monoclinic PaTl2NaSe4 (space group P2/m, No. 10)
functional: r2SCAN+rVV10
main component V_zz of the EFG tensor at Na: -0.24 ×10²¹ V/m²
asymmetry parameter of the electric field gradient at Na: 0.77
modulus of the sodium nuclear quadrupole coupling e²Qq/h: 0.609 MHz
Na NQR frequency ν_NQR (highest line): 0.333 MHz
main component V_zz of the EFG tensor at Pa: -22.7 ×10²¹ V/m²
asymmetry parameter of the electric field gradient at Pa: 0.92

cubic GaCo4Ti (space group F-43m, No. 216)
functional: SevenNet-0 (machine-learned potential)
volume per atom: 12.3 Å³/atom

glassy Ge0.35Sb0.25S0.4
functional: r2SCAN with HSE06's shift
remark: a learned potential made the glass; this method failed a lab check: Tauc gap, between like materials
calculated Tauc band gap: 0.632 eV

Y2BiSbO8 (space group Cmmm)
functional: SevenNet-0 (machine-learned potential)
Voigt–Reuss–Hill shear modulus: 59.02 GPa
Young's modulus (Voigt–Reuss–Hill average): 154.6 GPa
Poisson's ratio (Voigt–Reuss–Hill average): 0.309
polycrystalline longitudinal elastic wave velocity v_l: 5.910 km s⁻¹
isotropic aggregate V_S: 3.104 km s⁻¹
θ_D from the mean sound velocity: 425.0 K